Computed values

1. tetragonal CaY2Ag3 in P4/mmm: DFT (r2SCAN) EFG Vzz (Ca) -0.79 ×10²¹ V/m², electric field gradient asymmetry η at the calcium nucleus 0.00, Ca quadrupolar coupling constant CQ (absolute value) 0.783 MHz, highest-frequency Ca NQR line 0.168 MHz
2. hexagonal V4GeSiN2 in P-6m2: DFT (r2SCAN) EFG Vzz (Ge) -19.2 ×10²¹ V/m², electric field gradient asymmetry η at the germanium nucleus 0.00, Ge quadrupolar coupling constant CQ (absolute value) 91.1 MHz, highest-frequency Ge NQR line 15.2 MHz, EFG Vzz (Si) -7.49 ×10²¹ V/m², electric field gradient asymmetry η at the silicon nucleus 0.00
3. orthorhombic CaPtGa4 in Cmcm: DFT (r2SCAN) EFG Vzz (Ca) 2.17 ×10²¹ V/m², electric field gradient asymmetry η at the calcium nucleus 0.22, Ca quadrupolar coupling constant CQ (absolute value) 2.14 MHz, highest-frequency Ca NQR line 0.456 MHz
4. tetragonal Sc2FeCo5B2 in P4/mbm: DFT (r2SCAN) EFG Vzz (Sc) 2.95 ×10²¹ V/m², electric field gradient asymmetry η at the scandium nucleus 0.80, Sc quadrupolar coupling constant CQ (absolute value) 15.7 MHz, highest-frequency Sc NQR line 3.13 MHz, EFG Vzz (Fe) -0.60 ×10²¹ V/m², electric field gradient asymmetry η at the iron nucleus 0.00
5. tetragonal Ti2Pt9Ge in P4/mmm: DFT (r2SCAN) EFG Vzz (Ti) 0.14 ×10²¹ V/m², electric field gradient asymmetry η at the titanium nucleus 0.00, Ti quadrupolar coupling constant CQ (absolute value) 0.830 MHz, highest-frequency Ti NQR line 0.178 MHz, EFG Vzz (Ge) 1.59 ×10²¹ V/m², electric field gradient asymmetry η at the germanium nucleus 0.00
6. orthorhombic Ba5Te4I in Immm: r2SCAN+rVV10 EFG Vzz (I) 1.63 ×10²¹ V/m², electric field gradient asymmetry η at the iodine nucleus 0.65, I quadrupolar coupling constant CQ (absolute value) 27.2 MHz, highest-frequency I NQR line 7.62 MHz
7. LaNi2Ge2 in P4/nmm: DFT (r2SCAN) EFG Vzz (La) 3.52 ×10²¹ V/m², electric field gradient asymmetry η at the lanthanum nucleus 0.00, La quadrupolar coupling constant CQ (absolute value) 17.5 MHz, highest-frequency La NQR line 3.76 MHz
8. tetragonal Sc2MnCuC in P4/mmm: DFT (r2SCAN) EFG Vzz (C) -0.72 ×10²¹ V/m², electric field gradient asymmetry η at the carbon nucleus 0.00
9. tetragonal MoCr4 in I4/m: DFT (r2SCAN) EFG Vzz (Mo) -4.13 ×10²¹ V/m², electric field gradient asymmetry η at the molybdenum nucleus 0.00, Mo quadrupolar coupling constant CQ (absolute value) 2.20 MHz, highest-frequency Mo NQR line 0.659 MHz, EFG Vzz (Cr) -1.02 ×10²¹ V/m², electric field gradient asymmetry η at the chromium nucleus 0.47
10. orthorhombic La7Pd2Ag2 in Imm2: DFT (r2SCAN) EFG Vzz (Pd) 10.6 ×10²¹ V/m², electric field gradient asymmetry η at the palladium nucleus 0.25, Pd quadrupolar coupling constant CQ (absolute value) 170 MHz, highest-frequency Pd NQR line 50.2 MHz
11. monoclinic Y5PS5 in C2/m: DFT (r2SCAN) EFG Vzz (P) -0.64 ×10²¹ V/m², electric field gradient asymmetry η at the phosphorus nucleus 0.69
12. orthorhombic Nb6Mo5Ge in Immm: DFT (r2SCAN) EFG Vzz (Ge) 1.26 ×10²¹ V/m², electric field gradient asymmetry η at the germanium nucleus 0.99, Ge quadrupolar coupling constant CQ (absolute value) 5.99 MHz, highest-frequency Ge NQR line 0.914 MHz
13. monoclinic Ba2PbF8 in Cm: DFT (r2SCAN) EFG Vzz (Ba) -11.0 ×10²¹ V/m², electric field gradient asymmetry η at the barium nucleus 0.39, Ba quadrupolar coupling constant CQ (absolute value) 63.0 MHz, highest-frequency Ba NQR line 32.3 MHz, EFG Vzz (Pb) 27.1 ×10²¹ V/m², electric field gradient asymmetry η at the lead nucleus 0.04
14. tetragonal Ca2RuPtN in P4/mmm: DFT (r2SCAN) EFG Vzz (Ca) -3.60 ×10²¹ V/m², electric field gradient asymmetry η at the calcium nucleus 0.87, Ca quadrupolar coupling constant CQ (absolute value) 3.55 MHz, highest-frequency Ca NQR line 0.699 MHz, EFG Vzz (Ru) -18.2 ×10²¹ V/m², electric field gradient asymmetry η at the ruthenium nucleus 0.00
15. monoclinic Sc4FeRh in C2/c: DFT (r2SCAN) EFG Vzz (Fe) -3.74 ×10²¹ V/m², electric field gradient asymmetry η at the iron nucleus 0.15, EFG Vzz (Rh) 6.58 ×10²¹ V/m², electric field gradient asymmetry η at the rhodium nucleus 0.81
16. trigonal Pd2Ag3Au in P-3m1: DFT (r2SCAN) EFG Vzz (Ag) 2.45 ×10²¹ V/m², electric field gradient asymmetry η at the silver nucleus 0.34